First-principles data

## Na2P2S6 [P21/m], holes
r2SCAN + SOC results
highest power factor over relaxation time (300 K): 13 ×10¹⁰ W/(m K² s)
highest power factor over relaxation time (600 K): 18 ×10¹⁰ W/(m K² s)
highest power factor over relaxation time (900 K): 19 ×10¹⁰ W/(m K² s)

## BaPd₃Cu₂ [No. 191]
r2SCAN meta-GGA results
reflectance (450 nm): 58 %
reflectance (550 nm): 55 %
reflectance (633 nm): 55 %
reflectance (650 nm): 55 %

## Y₃Co₃Si₇ [No. 38]
r2SCAN meta-GGA results
permittivity at 633 nm (ε1): -0.37
permittivity at 633 nm (ε2): 20

## FeOCl-type ZrNBr, calculated at 300 K
r2SCAN+rVV10 results
lattice thermal conductivity (a): 13 W/(m K)
lattice thermal conductivity (b): 9.2 W/(m K)
lattice thermal conductivity (c): 0.80 W/(m K)